{"formula": "ScPdSn", "sg": "P-62c, hexagonal", "xc": "DFT (r2SCAN)", "elastic constant (C11) [GPa]": 195, "elastic constant (C12) [GPa]": 83.2, "elastic constant (C13) [GPa]": 84.0, "elastic constant (C33) [GPa]": 143, "elastic constant (C44) [GPa]": 67.2}